DFT results

compound & space group & system & theory & remark & result \\
\hline
triclinic C₄₄H₂₈ & P1̄ & - & r2SCAN+rVV10 & - & energy above hull 176 meV/atom; cohesive energy 5.57 eV/atom; density 1.36 g/cm³ \\
rhombohedral Sc₇BCl₁₂ & R3 & at T = 300 K & r2SCAN & - & median free path (heat carriers) 30 nm; median speed (heat carriers) 2.6 km/s; median lifetime (heat carriers) 11 ps \\
monoclinic IrZr₂P & P2₁/m & - & r2SCAN & - & absorption of a small sphere in water (400 to 700 nm) 12 μm²/μm³; absorption of a small sphere in water (700 to 1350 nm) 5.7 μm²/μm³ \\
triclinic C₁₂H₁₁NO₃S₂ & P1̄ & - & HSE06 & - & calculated least direct gap 1.82 eV; calculated band gap with spin-orbit coupling 1.78 eV \\
monoclinic Zn₂PtCa₂ & C2/c & - & r2SCAN & - & resistivity times mean free path along worst axis 27.1 ×10⁻¹⁶ Ω m² \\
orthorhombic Fe₄CsTe₄ & Pmmm & - & r2SCAN & - & magnetic moment 0.00 μB per atom \\
Ho3Pt & Pnma & - & r2SCAN & - & net moment without 4f moments 0.45 μB per formula unit; magnetisation without 4f moments 0.048 T; spin polarisation at Fermi level percent without 4f moments 16 \\
tetragonal AlIn₂Y & P4/mmm & - & PET-OMAD-S (machine-learned potential) & - & formation energy -0.44 eV per atom \\
monoclinic Ca₁₀VO₂₄P₅F₂ & Pm & - & r2SCAN & - & field gradient Vzz (V) -2.73 ×10²¹ V/m²; field gradient's asymmetry (V) 0.47; quadrupole coupling size (V) 3.43 MHz; highest NQR line (V) 0.718 MHz \\
rhombohedral Zn₃Ni₄ & R3̄ & - & r2SCAN & - & permittivity at 633 nm (ε1) -8.4; permittivity at 633 nm (ε2) 17 \\
rhombohedral In₂Ni₉Zr & R3̄m & - & r2SCAN & - & electrons per atom (filled shells, In 5p) 2.4; band centre from the Fermi level (filled shells, In 5p) -4.32 eV \\
monoclinic PtCuO₄ & P2₁/c & - & r2SCAN & - & sizes of spin moments (with spin-orbit coupling, Cu) 0.86 μB; sizes of spin moments (with spin-orbit coupling, Pt) 0.22 μB; net spin moment (with spin-orbit coupling) 0.90 μB per formula unit \\
monoclinic CuRh₃ & C2/m & - & r2SCAN & - & elastic constant (C46) 31.3 GPa \\
Sr2Cu3S3O2 & Imm2 & - & PBEsol & - & density of states within about 0.4 eV of the Fermi level 0.471 states/eV per atom \\
tetragonal MnTi₁₀Sb₅ & I422 & - & r2SCAN & - & magnetic moment 0.00 μB per atom \\
rhombohedral MgB & R3̄m & - & r2SCAN & - & superconducting gap 0.14 meV; gap spread 330 %; London penetration depth 40 nm; coherence length 860 nm; Sommerfeld coefficient with phonon enhancement 1.5 mJ/(K² mol of formula units); states of both spins at Fermi level 0.23 per eV per atom \\
tetragonal MgCs₂Cl₄ & I4/mmm & - & r2SCAN & - & lowest optical phonon at the zone centre (negative if imaginary) 49.68 cm⁻¹; mean lattice thermal conductivity at 300 K 1.189 W/(m K); lattice thermal conductivity across the c axis at 300 K 1.410 W/(m K); lattice thermal conductivity along the c axis at 300 K 0.747 W/(m K); mean lattice thermal conductivity at 300 K with a single isotope of each element 1.198 W/(m K) \\
(110) orthorhombic Ta₂CN surface & Cmc2₁ & film thickness 4.1 Å & HSE03 & - & calculated band gap 0.00 eV \\
rhombohedral InScO₃ & R3̄ & In vacancy & HSE06 & further charges may be stable & transition level below conduction band (+2/+1) 3.44 eV; transition level above valence band (+1/-1) 1.51 eV; transition level below conduction band (+1/-1) 3.37 eV; transition level above valence band (-1/-3) 1.68 eV; transition level below conduction band (-1/-3) 3.20 eV \\
tetragonal Zn₅TiHf₂ & I4/mmm & - & r2SCAN & - & field gradient Vzz (Hf) 8.33 ×10²¹ V/m²; field gradient's asymmetry (Hf) 0.00; quadrupole coupling size (Hf) 679 MHz; highest NQR line (Hf) 145 MHz; field gradient Vzz (Ti) -3.12 ×10²¹ V/m²; field gradient's asymmetry (Ti) 0.00 \\
monoclinic Zn₃Hg₂Ca₂S₇ & Cm & - & r2SCAN & - & hole mass (harmonic mean over directions) 0.586 m_e \\
trigonal Ac₂H₂SeS & P3̄m1 & - & r2SCAN & - & r2SCAN gap without the coupling 2.91 eV \\
orthorhombic In₁₀NiS₁₀ & Pbam & - & r2SCAN & - & electron mass (along c) 0.074 m_e; electron mass (along b) 0.31 m_e; electron mass (along a) 0.39 m_e \\
tetragonal FeHfMgSc & P4mm & - & r2SCAN & - & volume 19.5 Å³ per atom \\
orthorhombic MnSrBaTe₃ & Cmcm & - & r2SCAN+rVV10 & - & energy above hull 28 meV/atom; cohesive energy 4.08 eV/atom; density 5.16 g/cm³; formation energy with spin-orbit coupling -1.548 eV/atom \\
rhombohedral Pt₇CaSr₂B₂ & R3̄m & - & r2SCAN & - & shear modulus 65.3 GPa; Young's modulus 170 GPa; Poisson ratio 0.30; density 13 g/cm³; hydrostatic bulk modulus 144 GPa; universal anisotropy index 0.37 \\
cubic Bi₆Rh₇La₄ & Im3̄m & - & r2SCAN & - & electron phonon coupling lambda 0.53; three lowest branches share of lambda 10 %; superconducting temperature 0.90 K; superconducting temperature anisotropic 1.0 K; superconducting temperature by McMillan's formula 1.0 K; superconducting temperature by Allen and Dynes formula 1.0 K \\
Sr3CaO4 & Pm-3m & - & r2SCAN & - & shear modulus 63.7 GPa; Young's modulus 157 GPa; Poisson ratio 0.23; density 4.64 g/cm³; hydrostatic bulk modulus 98.1 GPa; universal anisotropy index 0.03 \\
tetragonal Nb₃C₃Sb & P4/mmm & - & r2SCAN & - & formation energy -0.27 eV per atom \\
A15 W (110) on top of ScAlN₂ (110) [wurtzite (10-10)], coincidence cell 2 & - & - & r2SCAN+rVV10 & this method failed a lab check: work of separation & work of separation 3.47 J/m² \\
tetragonal Ag₂LaCa & P4/mmm & - & r2SCAN & - & field gradient Vzz (Ca) 0.37 ×10²¹ V/m²; field gradient's asymmetry (Ca) 0.00; quadrupole coupling size (Ca) 0.361 MHz; highest NQR line (Ca) 0.077 MHz; field gradient Vzz (La) 6.90 ×10²¹ V/m²; field gradient's asymmetry (La) 0.00 \\
LiSbAt4 & C2/m & - & HSE06 & - & calculated least direct gap 1.54 eV; calculated band gap with spin-orbit coupling 0.64 eV; calculated least direct gap with spin-orbit coupling 0.67 eV \\